First-principles data

| compound | symmetry | theory | result |
|---|---|---|---|
| ZrAs2Te | No. 6 | r2SCAN+rVV10 | volume of the unit cell 101.2 Å³; number of atoms in the cell 4 |
| RhNiCo4 | No. 174 | r²SCAN | volume of the unit cell (Z = 1) 67.62 Å³ |
| BaPd2Au3 | P6/mmm | r²SCAN | volume of the unit cell (Z = 1) 125.2 Å³ |
| In2AgKSe4 | No. 166 | r2SCAN+rVV10 | volume of the unit cell (hexagonal axes, 24 atoms) 585.8 Å³; volume per atom 24.41 Å³ |
| AlGaIn2O4 | No. 164 | PBE | volume of the unit cell 101.3 Å³; number of formula units Z 1; volume per atom 12.66 Å³ |
| cubic silicon hexaboride | - | r2SCANh | volume of the unit cell (7 atoms) 70.07 Å³ |
| LaAuO2 | No. 166 | LDA | volume of the unit cell (hexagonal axes) 223.2 Å³; number of atoms in the cell 12 |
| GeSb2S4 | I-4m2 | rVV10 | volume of the unit cell (Z = 2) 338.4 Å³; volume per atom 24.17 Å³ |